Q: What does r2SCAN meta-GGA give for BaBe2N2 (No. 140)?
A: The magnetic moment is 0.00 μB/formula unit.

Q: What does r2SCAN meta-GGA give for Ag3RuO4 (No. 2)?
A: The magnetic moment is 3.00 μB/formula unit.

Q: What does PBE+U give for SnCoVO4 (Imma)?
A: The magnetic moment is 0.06 μB/formula unit.

Task: estimate the DFT (PBEsol) result for GdIn (Pm-3m) (remark: another spin order may be lower).
Answer: magnetic moment 7.20 μB/formula unit

Task: estimate the DFT (PBEsol) result for L10 CoNi.
Answer: magnetic moment 2.36 μB/formula unit

Q: What does r2SCAN meta-GGA give for MgNi2 (No. 227)?
A: The magnetic moment is 0.58 μB/formula unit.

Task: estimate the r2SCAN+rVV10 result for Cs4Na3CaSbTe3 (C2/m).
Answer: magnetic moment 0.00 μB/formula unit

Task: estimate the DFT-LDA result for K2CrF4 (No. 69) (remark: not the ground state).
Answer: magnetic moment 0.00 μB/formula unit

Q: What does r2SCAN meta-GGA give for RaSr11V24O72 (No. 6)?
A: The magnetic moment is 0.00 μB/formula unit.

Task: estimate the DFT (PBEsol) result for CoNi2Pd (No. 123).
Answer: magnetic moment 3.28 μB/formula unit

Task: estimate the HSE06 hybrid DFT result for Eu3Mg4Y (No. 123) (remark: another spin order may be lower).
Answer: magnetic moment 22.29 μB/formula unit

Task: estimate the HSE06 hybrid DFT result for KH2ClF6 (No. 2).
Answer: magnetic moment 0.00 μB/formula unit

Task: estimate the r2SCAN+U result for CrSnO4 (No. 12).
Answer: magnetic moment 2.00 μB/formula unit

Q: What does r2SCAN meta-GGA give for VMnRuSi (F-43m)?
A: The magnetic moment is 0.00 μB/formula unit.

Task: estimate the r2SCAN+rVV10 result for Ba3In2O5Br (No. 123).
Answer: magnetic moment 0.00 μB/formula unit

Task: estimate the LAK result for NiO (No. 225) (remark: not the ground state).
Answer: magnetic moment 2.0 μB/formula unit

Q: What does r2SCAN meta-GGA give for YSi3 (No. 139)?
A: The magnetic moment is 0.00 μB/formula unit.

Task: estimate the r2SCAN meta-GGA result for Zn2VN3 (No. 36).
Answer: magnetic moment 0.00 μB/formula unit

Task: estimate the HISS result for Ca2FeO3Br (No. 129) (remark: not the ground state).
Answer: magnetic moment 5.00 μB/formula unit

Q: What does r2SCAN meta-GGA give for HfTiRhAg3 (No. 99) (remark: another spin order may be lower)?
A: The magnetic moment is 0.69 μB/formula unit.

Task: estimate the SCAN result for NiIr7 (Fm-3m).
Answer: magnetic moment 2.46 μB/formula unit

Task: estimate the r2SCAN meta-GGA result for Zr2ReIn (Fm-3m).
Answer: magnetic moment 0.00 μB/formula unit

Task: estimate the r2SCAN+rVV10 result for Cs7Fe3O8 (No. 1).
Answer: magnetic moment 5.00 μB/formula unit

Q: What does r2SCAN meta-GGA give for Ca2Au2Pb (No. 127)?
A: The magnetic moment is 0.00 μB/formula unit.